Simulation summary

Crystal	Space group	Case	Method	Result
MnCdCl2	C2/m	-	DFT (PBEsol)	formation enthalpy -0.62 eV atom⁻¹
Li3BaCuTe3	Pmm2	(102) surface	r²SCAN+rVV10	specific surface energy 0.40 J/m²
AgAuSe₃Te	P2₁/m	F atom occupying a Se lattice site, site 2e, (x, y, z) = (0.4, 0.25, 0.35), μ limit with the lowest defect E_form	r²SCAN+rVV10 with HSE06 band edges	defect formation energy at mid-gap 1.89 eV
P63mc ZnO(11-20) on Pca21 Bi2MoO6(100)	-	-	r²SCAN+rVV10	work of interfacial separation 1.49 J/m²; shortest nearest-neighbour distance across the interface 1.95 Å; interfacial dipole energy -0.443 eV